CrCoAgF6 in P-31c; r²SCAN+U; formation energy per atom: -2.39 eV/atom
Cu2EuNaF8 in I422, for T = 300 K; r2SCAN; κL,a: 2.0 W m-1 K-1; lattice thermal conductivity along the b axis: 2.0 W m-1 K-1; lattice thermal conductivity along [001]: 2.4 W m-1 K-1
RhInCa2O6 in P2_1/c; r2SCAN; shear modulus: 68.3 GPa; modulus of elasticity: 179 GPa; Poisson's ratio σ: 0.31; theoretical density: 5.39 g/cc; bulk modulus (K): 157 GPa; universal anisotropy index (5G_V/GR + KV/KR − 6): 0.12
ZnNiSr2N in P4/mmm; r2SCAN; elastic stiffness C11: 110 GPa; elastic stiffness C12: 19.1 GPa; elastic stiffness C13: 28.8 GPa; elastic stiffness C33: 203 GPa; elastic stiffness C44: 28.5 GPa; elastic stiffness C66: 13.8 GPa
zinc-blende ZnTe, migration of the Cu interstitial, charge state +1; r2SCAN (remark: this method missed its lab check); energy barrier for migration in three dimensions: 0.27 eV
Fe4OF6 in C2/c; r²SCAN+U; total magnetic moment per atom: 0.00 μB/atom
AlZnFe2 in I4/mmm, in the ferromagnetic phase; PBEsol; formation energy per atom: -0.13 eV/atom
BiGaBa in P6_3mc; r²SCAN+rVV10; electric field gradient (EFG) Vzz at barium nuclei: 0.33 ×10²¹ V/m²; EFG asymmetry (Ba): 0.00; absolute value of the nuclear quadrupole coupling constant of barium: 1.89 MHz; highest Ba NQR frequency: 0.943 MHz; electric field gradient (EFG) Vzz at gallium nuclei: -2.32 ×10²¹ V/m²; EFG asymmetry (Ga): 0.00